Computed values

With mBEEF, we obtain for tetragonal Fe₄UC₄ (space group I4/m) (remark: another spin order may be lower) a magnetic moment of 5.17 μB/formula unit.

With r2SCAN, we obtain for Ti3GaC (space group Pm-3m) a magnetic moment of 0.00 μB/formula unit.

Calculations on Li<sub>3</sub>MgCu<sub>2</sub>Si<sub>2</sub> (space group P-4m2) with r2SCAN yield a magnetic moment of 0.00 μB/formula unit.

With r2SCAN+rVV10, we obtain for Tl3AgTe2 (space group P21/c) a magnetic moment of 0.00 μB/formula unit.

Calculations on K2RhF6 (space group P-3m1) with PBEsol (remark: other calculations of this phase find no net moment) yield a magnetic moment of 1.00 μB/formula unit.

With r2SCAN+rVV10, we obtain for LiBaBi (space group Pnma) a magnetic moment of 0.00 μB/formula unit.

Calculations on Ba3SnRuO7 (space group I4mm) with r2SCAN yield a magnetic moment of 2.09 μB/formula unit.

Calculations on PdFeTe2 (space group P-3m1) with HSE03 (remark: another spin order may be lower) yield a magnetic moment of 2.84 μB/formula unit.

Calculations on Nb<sub>2</sub>AuSi<sub>2</sub>Sb<sub>2</sub> (space group P-4m2) with r2SCAN yield a magnetic moment of 0.00 μB/formula unit.

Calculations on KSbTeSe (space group Pbcm) with vdW-DF-cx yield a magnetic moment of 0.00 μB/formula unit.

Calculations on Hf3GaN (space group Cmcm) with r2SCAN+rVV10 yield a magnetic moment of 0.00 μB/formula unit.

With r2SCAN, we obtain for NaCl-type ThSe a magnetic moment of 0.00 μB/formula unit.